Compound	Symmetry	Case	Method	Remark	Result
KAcPH	P4/nmm	-	DD-r2SCANH	-	theoretical band gap 1.62 eV
Li6Nb2O7	P-1	-	r2SCAN	-	modulus of rigidity 67.1 GPa; elastic modulus (E) 165 GPa; Poisson's ratio (μ) 0.23; crystallographic density D_x 3.83 g/cm3; hydrostatic bulk modulus 98.3 GPa; universal anisotropy factor A_U 1.0
Sc2(HPO3)3	P63/m	-	r2SCAN	-	E above hull 8 meV atom⁻¹; crystal binding energy relative to isolated atoms 5.41 eV/atom; crystallographic density D_x 2.34 g/cm3
Ca2PtPuO6	C2/m	-	r2SCAN+U	-	m(Pt) -0.12 μB; m(Pu) 2.16 μB
ordered In0.0625Ga0.875Al0.0625	Amm2	-	r2SCAN	-	ρλ along the worst axis 7.80 ×10⁻¹⁶ Ω m²
ordered In3.5Ga1.5Sn	P2/m	-	r2SCAN	-	real permittivity ε′ at 633 nm -28; ε″(633 nm) 27
AgPbMnBr6	P312	-	HSE06	-	theoretical spin-resolved band gap (one channel) 3.80 eV
ScRuAl5	P4/mmm	-	r2SCAN	-	modulus of rigidity 72.8 GPa; elastic modulus (E) 179 GPa; Poisson's ratio (μ) 0.23; crystallographic density D_x 3.93 g/cm3; hydrostatic bulk modulus 109 GPa; universal anisotropy factor A_U 0.29
low quartz (SiO2)	-	S_O-Zr_Si pair	PBE0	some electrons of S_O–Zr_Si(-2) may be the host's own	(-/2-) level relative to the valence band maximum 7.49 eV
Ba5La3Se8	R-3m	-	r2SCAN+rVV10	-	small-sphere absorption in water over the 400–700 nm range 3.6 μm²/μm³; small-sphere absorption in water over the 700–1350 nm range 27 μm²/μm³
K2PtAs2	Cmcm	absolute temperature 300 K	r2SCAN+rVV10	-	cutoff frequency for 50% of the phonon heat transport 21 1/cm; cutoff frequency for 90% of the phonon heat transport 96 1/cm
Ta2Co2AlSb	I-42d	-	r2SCAN	-	longitudinal piezoelectric e constant maximised over direction 0.78 C/m2; maximum longitudinal piezoelectric strain coefficient 4.0 pC/N; maximum shear piezoelectric response d_shear 7.0 pC/N; hydrostatic piezoelectric strain coefficient (magnitude) 0.0 pC/N; longitudinal g_max 15.1 mV m/N; largest squared thickness coupling factor 0.7 %
NbMnNi6	P4/mmm	-	r2SCAN	-	imaginary part of the dielectric constant due to interband transitions at 0.5 eV 25; imaginary part of the dielectric constant due to interband transitions at 0.75 eV 43; imaginary part of the dielectric constant due to interband transitions at 1 eV 53; imaginary part of the dielectric constant due to interband transitions at 1.25 eV 63; imaginary part of the dielectric constant due to interband transitions at 1.5 eV 48; imaginary part of the dielectric constant due to interband transitions at 2 eV 34
BeAg2TiSe4	I-4	3 GPa	PBEsol	without LO-TO splitting	highest phonon wavenumber at q = 0 (without LO–TO splitting) 495 1/cm
Li2Mg3Cl8	R-3m	-	r2SCAN	-	total magnetic moment per atom 0.00 μ_B/atom
BaPt2S4	P21/m	-	r2SCAN + SOC	The undoped crystal's own electrons and holes change the coefficient by 10 μV/K or more up to 10¹⁸ per cm³ at 900 K, and the second set's often at heavier doping and lower temperature too. Those values hang on the gap, and on giving electrons and holes the same relaxation time. r2SCAN usually makes a gap too narrow. HSE06 gives these bands a gap of 2.12 eV	thermoelectric power of the undoped crystal at 900 K -378 μV K⁻¹